Computed values

PBEsol run on Ba2ZrSnO6 (Fm-3m) finished: unit cell volume (Z = 4) = 571.0 Å³, volume per atom = 14.28 Å³
r2SCAN run on Y3Rh4Si4 (I-43m) finished: unit cell volume = 402.8 Å³, number of formula units Z = 2, volume per atom = 18.31 Å³